1. HfZrSi2O8 [I-4m2]: MACE-MPA-0 (machine-learned potential) volume of the conventional unit cell (24 atoms) 268.3 Å³
2. ZnCd3As8 [P-3m1]: HSE06 cell volume 258.5 Å³, number of atoms in the cell 12
3. YZrIr2Ga [F222]: HISS unit cell volume (20 atoms) 391.3 Å³
4. EuVO4 [I41/amd]: r2SCAN cell volume V (Z = 4) 337.4 Å³
5. scheelite-type hafnium silicate [I41/a]: PBE0 unit cell volume 232.6 Å³, number of formula units Z 4
6. CuCo2Ni3 [C2/m]: MACE-MPA-0 (machine-learned potential) unit cell volume 133.6 Å³, number of atoms in the cell 12
7. Mn4ZnO8 [C2/m]: PBE unit-cell volume 295.5 Å³, number of atoms in the cell 26, volume per atom 11.37 Å³
8. CdGa4Sb4Se [Cm]: HSE06 volume of the unit cell 579.6 Å³, number of formula units Z 2
9. BeCdSn2Bi4 [I-4]: PET-OMat-S (machine-learned potential) unit cell volume 570.9 Å³, number of atoms in the cell 16, volume per atom 35.68 Å³
10. BaCdSbF [P4/nmm]: PET-MAD-S 1.6 (machine-learned potential) cell volume (8 atoms) 206.8 Å³
11. half-Heusler ScPdSb [F-43m]: MACE-MPA-0 (machine-learned potential) volume of the conventional unit cell 258.2 Å³, number of formula units Z 4, volume per atom 21.52 Å³
12. B9C2N9 [R3m]: r2SCAN cell volume (hexagonal axes) 703.2 Å³, number of formula units Z 6
13. SnCl2F2 (tin dichloride difluoride) [Immm]: rev-vdW-DF2 cell volume (Z = 2) 240.5 Å³
14. Th3Hg2C [Cmmm]: r2SCAN cell volume 302.6 Å³, number of formula units Z 2
15. KCoO2 [I-42d]: PBE volume of the conventional unit cell (Z = 4) 241.6 Å³
16. MnFeCo [I4mm]: MEAM (force field) unit cell volume 69.93 Å³, number of formula units Z 2, volume per atom 11.66 Å³
17. Hf2MoN3 [Immm]: MACE-MPA-0 (machine-learned potential) conventional cell volume (Z = 2) 136.3 Å³
18. LaMgAuAg [R3m]: r2SCAN cell volume V (hexagonal axes) 284.0 Å³, number of atoms in the cell 12
19. InGa2P2Bi [Cm]: PBEsol unit cell volume 301.7 Å³, number of atoms in the cell 12, volume per atom 25.14 Å³
20. RhPb [P6/mmm]: revTPSS unit cell volume (Z = 3) 123.7 Å³
21. Pt2CuIn [Fm-3m]: r2SCAN unit-cell volume 248.2 Å³, number of formula units Z 4, volume per atom 15.51 Å³
22. RbLuP2S6 [P-1]: r2SCAN cell volume V (Z = 2) 494.4 Å³
23. Cs2PbZnBr6 [Pmm2]: BLYP+D3 unit cell volume 384.3 Å³, number of formula units Z 1
24. anti-Ruddlesden-Popper Sr4Sb2O [I4/mmm]: RPBE unit cell volume 447.0 Å³, number of formula units Z 2